Within r2SCAN + SOC, YAgSi [P$\bar{6}$2m] (remark: The undoped crystal's own electrons and holes change the coefficient by 10 μV/K or more up to 10²⁰ per cm³ at 300 K, up to 10²¹ at 600 K and up to 10²¹ at 900 K, and the second set's often at heavier doping and lower temperature too. Those values, of which some even have their sign reversed, hang on the overlap, and on giving electrons and holes the same relaxation time. r2SCAN can close a real gap. HSE06 gives these bands no gap) is found to have a Seebeck coefficient α at 300 K without doping of -18 μV K⁻¹, a Seebeck coefficient α at 600 K without doping of -15 μV K⁻¹ and a Seebeck coefficient α at 900 K without doping of -5 μV K⁻¹.

rock-salt strontium sulfide [Fm$\bar{3}$m] was studied in r2SCAN+rVV10, where its root-mean-square displacement of Sr along one axis at 0 K equals 0.042 Å and its root-mean-square displacement of S along one axis at 0 K equals 0.053 Å.

Within r2SCAN shifted to the HSE06 gap, PbCu(HF$_2$)F$_4$ [P$\bar{1}$] is found to have a n(589 nm) at 40° from the a axis of 1.62, a principal refractive index at 589 nm (44° from b) of 1.97 and a refractive index n for 589 nm light polarised at 34° to the c axis of 2.47.

Cs$_4$KCuO$_2$Te [P4/mmm] was studied in PBEsol (remark: doubtful), where its directionally averaged hole effective mass (harmonic mean) equals 2.065 m₀.

C$_{10}$H$_{24}$CuN$_4$O$_{14}$ [P$\bar{1}$] was studied in r2SCAN+rVV10, where its total magnetic moment per atom equals 0.02 Bohr magnetons per atom.

Within LDA, ordered MgHf$_{0.5}$Zr$_{0.5}$N$_2$ [P2/m] (+2% biaxial strain parallel to (001)) is found to have a calculated direct gap E$_g$,dir of 1.061 eV.

Within r2SCAN+rVV10, RbAuPSe$_2$S [C2/m] is found to have a mean Bader atomic volume of rubidium of 27.1 Å^3, a mean Bader atomic volume of gold of 29.8 Å^3, a mean Bader atomic volume of phosphorus of 13.1 Å^3, a mean Bader atomic volume of selenium of 29.6 Å^3 and a mean Bader atomic volume of sulfur of 32.5 Å^3.

The (100) face of Hg$_3$SSe$_2$ [Cmc2$_1$] (slab thickness = 12.8 Å) was studied in HSE06 (remark: doubtful: it includes the strain energy of another functional's geometry), where its specific surface energy equals 0.10 J/m2.

Experiment gives Na4Sn3S8 (C2/c) a density of 3.23 g/cm³ (monoclinic). Na$_4$Sn$_3$S$_8$ [C2/c] was studied in r²SCAN, where its E above hull equals 28 meV/atom, its cohesive energy per atom equals 3.41 eV atom⁻¹, its crystal density equals 3.19 g/cm³ and its heat of formation with spin-orbit effects included equals -0.894 eV atom⁻¹.

Within r²SCAN, Ti$_2$WCo$_9$ [P$\bar{3}$m1] is found to have a crystal density of 9.83 g/cm³, a decomposition energy ΔE$_d$ (compound minus competing phases) of 80 meV/atom, a cohesive energy per atom of 5.05 eV atom⁻¹ and a D(E$_F$) of 0.80 per eV per atom.

YSbO$_4$ [I4$_1$/a] was studied in r²SCAN, where its volume per atom equals 12.6 Å³ per atom.

Hf$_4$ZrIn [C2/m] was studied in r²SCAN, where its ε$_2$ at 3 eV excluding the intraband (Drude) term equals 14 and its ε$_2$ at 5 eV excluding the intraband (Drude) term equals 7.3.

P-type transport in half-Heusler ScPtBi was studied in HSE06 + SOC, where its peak thermoelectric power factor per relaxation time at 900 K for a thermopower magnitude of 100 μV/K or more equals 19 ×10¹⁰ W/(m K² s).

Within r²SCAN, ScOs$_2$ [P6$_3$/mmc] is found to have an Os–Os nearest-neighbor distance of 2.49 Å and a NN Sc–Os separation of 3.02 Å.

a cubic YSb (100)/hexagonal SrAgP (10$\bar{1}$4) Schottky contact was studied in r2SCAN+rVV10 with HSE06 band edges (remark: this method failed a lab check: a barrier's change between two metals on one substrate), where its n-type SBH equals 0.99 eV and its p-type SBH equals -0.04 eV.

BaGa2GeSe6 [P1] was studied in r2SCAN with independent particles and HSE06's gap, at 589 nm, where its refractive-index anisotropy Δn at 589 nm (when below the direct energy gap) equals 0.109 and its refractive index at 589 nm (for photon energies below the direct gap) equals 2.73.